* NaCrSe$_{2}$ (space group No. 166): DFT-r2SCAN net moment 3.0 μB/formula unit
* cubic perovskite SrFeO$_{3}$: DFT-PBE total spin moment 3.52 μB per formula unit